DFT results

Task: estimate the HSE06 result for ThSrNa₂Br₈ [P2/m].
Answer: theoretical smallest direct gap 4.39 eV, theoretical SOC-corrected band gap 4.31 eV and theoretical Eg^dir (with SOC) 4.31 eV

Q: What does r²SCAN give for Ti3Fe4Ge4 [Immm]?
A: The germanium 4p occupation number per atom is 3.3 and the barycentre of the filled part of the Ge 4p band referenced to the Fermi energy is -3.67 eV.

Q: What does r2SCAN+U give for CuBa₂O₂F₂ [I4/mmm]?
A: The absolute value of the nuclear quadrupole coupling constant of copper is 27.2 MHz, the highest-frequency Cu NQR line is 13.6 MHz, the main component Vzz of the EFG tensor at O is 14.3 ×10²¹ V/m², the η of the EFG at O is 0.39, the absolute value of the nuclear quadrupole coupling constant of oxygen is 8.83 MHz and the highest-frequency O NQR line is 2.57 MHz.

Task: estimate the r²SCAN result for Sn₂Cu₂La [I4/mmm].
Answer: tin 5s occupation number per atom 1.4, barycentre of the filled part of the Sn 5s band referenced to the Fermi energy -7.84 eV, tin 5p occupation number per atom 3.1 and barycentre of the filled part of the Sn 5p band referenced to the Fermi energy -2.91 eV

Q: What does r2SCAN+rVV10 give for Bi₂SiO₅(100)/GaAs(110)?
A: The shortest nearest-neighbour distance across the interface is 1.88 Å.

Task: estimate the r2SCAN shifted to the HSE06 gap result for Nb2O2(SO4)3 [Pna21].
Answer: long-wavelength index of refraction 1.77, high-frequency dielectric constant 3.12, n(589 nm) 1.80, double refraction at long wavelengths 0.092, birefringence at 589 nm 0.093 and Abbe coefficient 35

Q: What does r2SCAN with HSE06 band edges give for a magnesium atom occupying a lithium lattice site in hexagonal lithium phosphide [P6₃/mmc] (Wyckoff 4f, x = 1/3, y = 2/3, z = 0.58)?
A: The (+1/0) defect level above the top of the valence band is 1.27 eV and the (+1/0) defect level below the bottom of the conduction band is 0.04 eV.

Task: estimate the r²SCAN result for Sr₂NaSe [P4/nmm].
Answer: ρ 2.92 g/cm³, energy relative to the most stable decomposition products 38 meV per atom, cohesive energy 2.95 eV atom⁻¹ and density of states at the Fermi level 0.47 per eV per atom

Q: What does r²SCAN give for USc₂Na₃Se₆ [C2/m]?
A: The mean net atomic charge of Na from Bader analysis is 0.86 e, the mean net atomic charge of Sc from Bader analysis is 1.81 e, the mean net atomic charge of U from Bader analysis is 1.85 e and the mean net atomic charge of Se from Bader analysis is -1.34 e.

Task: estimate the r2SCAN+U result for Li₂WP₂O₈ [P2₁/c].
Answer: main component Vzz of the EFG tensor at P -3.04 ×10²¹ V/m² and η of the EFG at P 0.07

Q: What does r2SCAN+rVV10 with HSE06 band edges give for Ba₃SnO(100)/CaMoO₄(001) (remark: this method failed a lab check: a barrier's change between two metals on one substrate)?
A: The n-type barrier height is 0.37 eV and the p-type barrier height is 4.45 eV.

Q: What does r²SCAN give for Ni₃Cr₂B₆ [Amm2]?
A: The shear modulus μ is 154 GPa, the elastic modulus (E) is 383 GPa, the Poisson ratio is 0.24, the ρ is 6.63 g/cm³, the K is 244 GPa and the AU is 0.21.

Q: What does r²SCAN give for TaGd₃O₇ [C222₁]?
A: The bulk/shear modulus ratio is 1.75, the longitudinal sound velocity vL is 5.50 km s⁻¹, the transverse sound velocity is 3.13 km s⁻¹, the Debye sound velocity vD is 3.48 km s⁻¹, the Debye temperature TD is 432 K and the glass limit of κ_lat is 1.1 W/(m K).

Task: estimate the r²SCAN result for Ti₂HfB₆ [P6/mmm].
Answer: ΔEf -1.08 eV atom⁻¹

Q: What does r2SCAN+rVV10 give for IrS₄ [P2₁/c]?
A: The square root of the a-axis mean-square displacement of Ir at 298 K is 0.092 Å, the square root of the b-axis mean-square displacement of Ir at 298 K is 0.072 Å, the Ir c-axis RMS displacement at 298 K is 0.073 Å, the square root of the a-axis mean-square displacement of S at 298 K is 0.097 Å, the square root of the b-axis mean-square displacement of S at 298 K is 0.085 Å and the S c-axis RMS displacement at 298 K is 0.096 Å.

Q: What does PBEsol give for Sc2InAlN4 [Cm]?
A: The volume per atom is 10.9 A^3/atom.